DFT results

formula; symmetry; functional; result
K5Cr8O16; P-1; PBE+U; unit cell volume (29 atoms) 395.9 Å³
rhombohedral Hg3Mg2SSe4; R3m, no. 160; r²SCAN; "conventional cell volume (hexagonal axes) 824.5 Å³; number of formula units Z 3"
3R-tantalum carbosulfide; -; r²SCAN+rVV10; "cell volume V (hexagonal axes, 15 atoms) 239.2 Å³; volume per atom 15.95 Å³"
tetragonal BiNdO6Ra2; I4/m, no. 87; r²SCAN; "unit cell volume 345.2 Å³; number of formula units Z 2"
trigonal Al4As6GaIn; P3m1, no. 156; PBEsol; "unit cell volume 284.3 Å³; number of formula units Z 1"
trigonal AgSe2Tl; P-31m, no. 162; optB86b-vdW; conventional cell volume (24 atoms) 677.3 Å³
rhombohedral Cu3Te3Y; R-3, no. 148; SevenNet-0 (machine-learned potential); cell volume V (hexagonal axes, Z = 6) 1008 Å³
alpha-PbO2-type tin dioxide; Pbcn, no. 60; PBE; cell volume (Z = 4) 148.5 Å³